DFT results

r²SCAN with HSE06 band edges predicts that a vacancy on the Si sublattice (V(Si)) in AsBePSi [I212121] (remark: further charges may be stable) has a (2+/+) CTL above the VBM of 0.19 eV, a (2+/+) CTL below the CBM of 1.33 eV, a (+/0) CTL above the VBM of 0.69 eV and a (+/0) CTL below the CBM of 0.84 eV.
r2SCAN predicts that Hf5Rh4Zn [P4/mmm] has a principal EFG component Vzz at the Zn site of 2.27 ×10²¹ V/m², an asymmetry parameter of the electric field gradient at Zn of 0.00, a modulus of the zinc nuclear quadrupole coupling e²Qq/h of 6.71 MHz and a highest-frequency Zn NQR line of 2.01 MHz.
r²SCAN+rVV10 with HSE06 band edges gives fluorite-type RaF2(110) with a tetragonal Ni3P(110) overlayer (remark: this method failed a lab check: a barrier's change between two metals on one substrate) a Schottky barrier Φn of 2.80 eV and a Schottky barrier Φp of 5.00 eV.
r2SCAN predicts that CeCoGeH [P4/nmm] has a cohesion energy of 4.35 eV/atom and a volumetric mass density of 7.37 g/cc.
r2SCAN gives ordered BeSnAs0.5P1.5 [C2] an elastic tensor component C11 of 144 GPa, an elastic tensor component C12 of 50.3 GPa, an elastic tensor component C13 of 33.3 GPa, an elastic tensor component C22 of 128 GPa, an elastic tensor component C23 of 51.4 GPa and an elastic tensor component C33 of 144 GPa.
r2SCAN gives Sr2PtAgSn2 [Pmc21] an elastic tensor component C44 of 21.4 GPa, an elastic tensor component C55 of 26.2 GPa and an elastic tensor component C66 of 36.7 GPa.
PBEsol gives Hg6Se4TeS [Cm] an atomic volume of 29 Å3/atom.
r²SCAN+SOC predicts that p-type carriers in CaFe2O4-type O4SrY2 has a maximum PF/τ at room temperature of 8.2 ×10¹⁰ W/(m K² s) and a maximum PF/τ at 600 K of 15 ×10¹⁰ W/(m K² s).
r2SCAN predicts that K2Ni3S4 [Fmmm] has a me* of 1.20 m_e.
r²SCAN shifted to the HSE06 gap+SOC predicts that Pb4GeS5 [I4] has a zero-frequency electronic refractive index of 4.22, an ε∞ of 17.8, a n(589 nm) of 4.45, a long-wavelength birefringence of 0.311, a double refraction for 589 nm light of 0.311 and a direct optical absorption onset E_onset at 1 μm⁻¹ of 0.58 eV.
r2SCAN gives Ni5PdS8 [F-43m] a nearest-neighbour bond length d(Ni–S) of 2.21 Å and a nearest-neighbour bond length d(Pd–S) of 2.29 Å.
r²SCAN+SOC gives p-type carriers in Ba2HfS5Zn [Cmc21] (remark: The undoped crystal's own electrons and holes change the coefficient by 10 μV/K or more up to 10¹⁸ per cm³ at 900 K, and the second set's often at heavier doping and lower temperature too. Those values hang on the gap, and on giving electrons and holes the same relaxation time. r2SCAN usually makes a gap too narrow. HSE06 gives these bands a gap of 1.90 eV) a 600 K Seebeck coefficient when doped to 1e+18 carriers per cubic centimeter of 659 μV K⁻¹, a 600 K Seebeck coefficient when doped to 1e+19 carriers per cubic centimeter of 462 μV K⁻¹, a 600 K Seebeck coefficient when doped to 1e+20 carriers per cubic centimeter of 272 μV K⁻¹ and a 600 K Seebeck coefficient when doped to 1e+21 carriers per cubic centimeter of 119 μV K⁻¹.
r2SCAN gives a (121)-oriented surface of Ba7Ge6 [Pnma] (top layer a half-occupied layer of Ba4Ge4, then Ba3Ge) a surface energy γ of 0.6 J/m².
PBEsol predicts that HfNi5 [F-43m] (remark: without LO-TO splitting) has a highest optical phonon frequency at Γ of 424 cm-1.
r2SCAN predicts that La2Ni4PdGa3 [P-4m2] has a bulk modulus B0 of 110 GPa.
r2SCAN predicts that ordered BaIn0.75Al0.25 [Pmm2] has a calculated energy band gap of 0.0 eV.